Compound  Symmetry  System  Functional  Remark  Result
ZnCaO2  P3121  -  r²SCAN  -  high-frequency dielectric constant 3.63; optical index n 1.91; Δn 0.006; normal-incidence reflectance below the band gap 0.097; electronic polarizability 6.13 Å³ per formula unit; maximum polar-mode LO frequency ω_LO 631 cm^-1
beta-potassium hexafluoroaluminate  I4/m  -  r²SCAN  -  bulk modulus under hydrostatic loading 43.1 GPa
Fe5Y  F-43m  -  r²SCAN  -  yttrium electric field gradient (V_zz) 0.00 ×10²¹ V/m²
Tl2Na  I4/mmm  -  r²SCAN  -  ε_2 at 0.5 eV excluding the intraband (Drude) term 23; ε_2 at 0.75 eV excluding the intraband (Drude) term 23; ε_2 at 1 eV excluding the intraband (Drude) term 46; ε_2 at 1.25 eV excluding the intraband (Drude) term 22; ε_2 at 1.5 eV excluding the intraband (Drude) term 19; ε_2 at 2 eV excluding the intraband (Drude) term 28
Mg3Zn3Se5Te  C2/m  -  PBEsol  -  D(E) averaged from about 0.4 eV below to about 0.4 eV above E_F 0.270 states/eV per atom
GaMnCuS3  Cm  -  GW (G0W0 from r2SCAN)  -  Z_VBM 0.70; quasiparticle renormalization factor Z at the CBM 0.77
Ga3InO6  P-1  In_i center, defect formation energy minimized over growth conditions  r2SCAN with HSE06 band edges  -  defect formation energy ΔH_D,q (q = 0, E_F = E_V) 5.62 eV
CaS2O3·6H2O  P-1  mobile electrons  r2SCAN + spin-orbit coupling  -  Seebeck coefficient S at T = 300 K and doping concentration 1e+18 cm⁻³ -476 μV K⁻¹; Seebeck coefficient S at T = 300 K and doping concentration 1e+19 cm⁻³ -282 μV K⁻¹; Seebeck coefficient S at T = 300 K and doping concentration 1e+20 cm⁻³ -121 μV K⁻¹; Seebeck coefficient S at T = 300 K and doping concentration 1e+21 cm⁻³ -43 μV K⁻¹
MoGa2O6  P42/mnm  -  r2SCAN+U+rVV10  -  bulk elastic modulus 227 GPa
SmPt4In  F-43m  -  r²SCAN  -  real part of the relative permittivity at 633 nm 7.6; Im(ε) at 633 nm 28
diamond cubic tin  -  -  r²SCAN  -  mean Sn on-site force constant 127 N/m
BiPdHo  F-43m  V_Bi center  HSE06  4f levels left out  (1+/0) defect level above the top of the valence band 0.14 eV; (1+/0) defect level below the bottom of the conduction band 0.00 eV
IGZO  P2/m  N_O-F_i complex, ordered arrangement of the alloy atoms  HSE06  N_O–F_i(+1) can rearrange into a lower defect; the host may rearrange around N_O–F_i(+1); N_O–F_i can rearrange into a lower defect; the host may rearrange around N_O(+2); F_i can rearrange into a lower defect  binding energy of the complex for N_O²⁺ + F_i¹⁻ -> (N_O–F_i)¹⁺ (isolated defects minus complex) 2.36 eV
NiMgP2O7  P-1  -  r2SCAN+U  -  formation enthalpy -2.5 eV/atom
Ba2BN2F  Pnma  V_B center, defect formation energy minimized over growth conditions  r2SCAN with HSE06 band edges  -  defect formation energy ΔH_D,q (q = -3, E_F = E_V) 10.92 eV
NpCeNa2Br8  P-1  -  r2SCAN+U  -  hole effective density of states (Nv) at 300 K 5.5e+20 cm⁻³; separation of the two highest valence bands in the VBM spin channel 0.09 eV; energy distance to the opposite-spin VBM 1.77 eV
Cd4Te3Se  Pmm2  -  HSE06 + spin-orbit coupling  -  intrinsic electron or hole concentration at 600 K 1.3e+14 cm⁻³; intrinsic electron or hole concentration at 900 K 1.2e+16 cm⁻³
FrCoS2O8  P-1  -  r2SCAN+U  -  3d orbital population per Co atom (occupied states) 6.7; centroid of the occupied Co 3d PDOS (E_VBM = 0) -4.81 eV; 3p orbital population per S atom (occupied states) 1.2; centroid of the occupied S 3p PDOS (E_VBM = 0) -6.03 eV; 2p orbital population per O atom (occupied states) 4.9; centroid of the occupied O 2p PDOS (E_VBM = 0) -2.85 eV
AlB2N3  P3m1  -1% biaxial strain in the (11-20) plane  r²SCAN  -  lowest ω_opt(Γ) (< 0 if imaginary) 246.0 cm^-1; lattice thermal conductivity (κ_xx + κ_yy + κ_zz)/3 at 300 K 116.1 W/(m·K); in-plane (⊥ c) lattice thermal conductivity at 300 K 129.5 W/(m·K); c-axis component of the lattice thermal conductivity tensor at 300 K 89.22 W/(m·K); direction-averaged lattice contribution to the thermal conductivity at 300 K with every element isotopically pure 124.3 W/(m·K)
Ga4Se3S  P63mc  ε_biax = -2.4% in the (0001) plane  LDA  -  theoretical band gap E_g 1.3 eV
Ca2GaC2N5  P1  -  r²SCAN  -  atomic volume 14 A^3/atom
FeNiMgLaO6  Pc  -  r2SCAN+U  -  lanthanum electric field gradient (V_zz) -11.7 ×10²¹ V/m²; asymmetry parameter η of the La EFG tensor 0.14; size of the La NMR quadrupolar coupling C_Q 58.5 MHz; frequency of the uppermost La NQR line 12.5 MHz; magnesium electric field gradient (V_zz) 0.73 ×10²¹ V/m²; asymmetry parameter η of the Mg EFG tensor 0.35
CuAg2P4O12  C2/c  -  r2SCAN shifted to the HSE06 gap  -  n_∞ 1.66; high-frequency dielectric constant 2.75; n at 589 nm 1.68; Δn (long-wavelength limit) 0.047; Δn at 589 nm 0.055; constringence 49
Zr4MnTe8  C2/m  -  r2SCAN+rVV10  -  3d orbital population per Mn atom (occupied states) 5.5; barycentre of the filled part of the Mn 3d band referenced to the Fermi energy -3.58 eV; 4d orbital population per Zr atom (occupied states) 3.0; barycentre of the filled part of the Zr 4d band referenced to the Fermi energy -2.93 eV; 5s orbital population per Te atom (occupied states) 1.8; barycentre of the filled part of the Te 5s band referenced to the Fermi energy -11.58 eV